Simulation summary

When MgPd2Al (Fm-3m) is calculated with r2SCAN meta-GGA, the α_sol (flat surface) is 23 %, the Q_LSP (−ε′/ε″) at 633 nm is 2.55, the reflectivity R(λ = 633 nm) is 80 %, the luminous transmittance in daylight (10 nm film) is 60 %, the difference in reflectivity between polarization directions at a wavelength of 633 nm is 0 points and the Ep,mid/Ep,max of the three principal plasma energies is 1.

We ran r2SCAN meta-GGA on Nb₂VSiC (Cmcm) and found that its α_sol (flat surface) is 43 %, its Q_LSP (−ε′/ε″) at 450 nm is 0.00, its reflectivity R(λ = 450 nm) is 45 % and its difference in reflectivity between polarization directions at a wavelength of 450 nm is 4 points.

We ran r2SCAN+rVV10 on Cu₂NiSn (F-43m) and found that its α_sol (flat surface) is 34 % and its Q_LSP (−ε′/ε″) at 800 nm is 1.27.

When YPt₂Cd (Fm-3m) is calculated with r2SCAN meta-GGA, the α_sol (flat surface) is 27 %, the Q_LSP (−ε′/ε″) at 633 nm is 1.65, the reflectivity R(λ = 633 nm) is 75 %, the luminous transmittance in daylight (10 nm film) is 51 %, the difference in reflectivity between polarization directions at a wavelength of 633 nm is 0 points and the Ep,mid/Ep,max of the three principal plasma energies is 1.